Task: estimate the HSE06 hybrid DFT result for Ba2PrAlSe5 (space group Cmc21) (carriers: both) (remark: without spin-orbit coupling).
Answer: min[E_CB2(k) − E_CB1(k)] for k near the CBM (HSE06) 0.16 eV, minimum vertical separation between the two lowest conduction bands near the CBM (HSE06, up to 5 eV) 0.16 eV, HSE06 hole effective mass along the lightest direction 0.31 mₑ, largest principal hole effective mass (HSE06) 2.36 mₑ, density of states effective mass of holes calculated with the HSE06 hybrid functional 1.03 mₑ and assured hole DOS mass mdh calculated with the HSE06 hybrid functional 1.03 mₑ

Q: What does r2SCAN shifted to the HSE06 gap give for the barium yttrium fluoride BaYF5 (space group C2/c, no. 15)?
A: The long-wavelength limit of the optical refractive index n∞ is 1.54, the electronic contribution to the dielectric constant is 2.37, the n(589 nm) is 1.55, the double refraction at long wavelengths is 0.017, the refractive-index anisotropy at 589 nm is 0.017 and the Abbe number Vd is 98.

Task: estimate the rigid-ion Morse (force field) result for Ba3GeO5 (space group P-43m, no. 215).
Answer: lowest zone-centre optic mode frequency (negative when imaginary) 45.66 cm^-1

Q: What does r2SCAN meta-GGA give for Sc5ZnAl4 (space group P4/mmm)?
A: The elastic tensor component C11 is 107 GPa, the elastic tensor component C12 is 66.6 GPa, the elastic tensor component C13 is 72.9 GPa, the elastic tensor component C33 is 101 GPa, the elastic tensor component C44 is 95.6 GPa and the elastic tensor component C66 is 94.7 GPa.

Q: What does r2SCAN+rVV10 give for the (10-10) face of europium gold antimonide EuAuSb (space group P6_3/mmc, no. 194) (half a plane of Eu termination above AuSb)?
A: The workfunction is 2.15 eV.

Q: What does r2SCAN+rVV10 give for ordered In0.5Ga0.5As0.5P0.5 (01-18) (space group R3m, no. 160) (InP termination above GaAs, from the bulk band edges)?
A: The valence band maximum below the vacuum level is 4.82 eV.

Task: estimate the r2SCAN+rVV10 with HSE06 band edges result for a Rb2S3(010)/hexagonal GaN(11-20) stack.
Answer: valence band discontinuity ΔEv (positive if higher in the film) 0.34 eV and conduction band discontinuity ΔEc (positive if higher in the film) -0.47 eV

Q: What does r2SCAN+rVV10 with HSE06 band edges give for a WSe2(0001)/MgH2(100) stack, lattice match 2?
A: The valence band discontinuity ΔEv (positive if higher in the film) is 1.75 eV and the conduction band discontinuity ΔEc (positive if higher in the film) is -1.71 eV.

Q: What does HSE06 + spin-orbit coupling give for In0.25Al0.1875Ga0.5625As/In0.375Al0.4375Ga0.1875As0.75P0.25 on GaAs(001)?
A: The conduction band discontinuity ΔEc (positive if higher in the second layer) is 0.220 eV, the valence band discontinuity ΔEv (positive if higher in the first layer) is 0.245 eV, the theoretical bandgap of the first layer is 1.26 eV and the theoretical bandgap of the second layer is 1.73 eV.

Q: What does r2SCAN meta-GGA give for intermetallic Zr6Pd7Al16 (space group Fm-3m, no. 225)?
A: The ratio of absorption cross-section to particle volume for a small sphere suspended in water at wavelengths of 400 to 700 nm is 13 μm²/μm³ and the ratio of absorption cross-section to particle volume for a small sphere suspended in water at wavelengths of 700 to 1350 nm is 4.4 μm²/μm³.

Q: What does HSE06 hybrid DFT give for La on Ba's site in BaAu2O4 (space group I41/a) (remark: further charges may be stable)?
A: The ε(+1/0) − Ev is 2.52 eV and the Ec − ε(+1/0) is 0.58 eV.

Q: What does r2SCAN+rVV10 give for RbCdP (space group P-6m2)?
A: The basal-plane hole effective mass is 0.29 mₑ and the hole effective mass along c is 8.1 mₑ.